{"formula": "Cu2 Eu1 S4 Si1", "sg": "I-42m", "xc": "DFT-r2SCAN", "V_zz at the Eu nucleus [×10²¹ V/m²]": 6.64, "asymmetry parameter of the electric field gradient at Eu": 0.00, "magnitude of C_Q(Eu) [MHz]": 145, "highest NQR transition frequency for Eu [MHz]": 43.5, "V_zz at the Cu nucleus [×10²¹ V/m²]": 5.25, "asymmetry parameter of the electric field gradient at Cu": 0.00}
{"formula": "Cl1 H1 Lu1", "sg": "R-3m", "xc": "r2SCAN+rVV10", "V_zz at the Lu nucleus [×10²¹ V/m²]": 1.18, "asymmetry parameter of the electric field gradient at Lu": 0.00, "magnitude of C_Q(Lu) [MHz]": 99.3, "highest NQR transition frequency for Lu [MHz]": 21.3, "V_zz at the H nucleus [×10²¹ V/m²]": 0.03, "V_zz at the Cl nucleus [×10²¹ V/m²]": 0.18}
{"formula": "Bi1 F6 Fr3", "sg": "P2_1/c", "xc": "DFT-r2SCAN", "V_zz at the Bi nucleus [×10²¹ V/m²]": 2.76, "asymmetry parameter of the electric field gradient at Bi": 0.43, "magnitude of C_Q(Bi) [MHz]": 28.2, "highest NQR transition frequency for Bi [MHz]": 4.63}
{"formula": "Ag1 Au3 Y2", "sg": "P4mm", "xc": "DFT-r2SCAN", "V_zz at the Ag nucleus [×10²¹ V/m²]": -1.83, "asymmetry parameter of the electric field gradient at Ag": 0.00}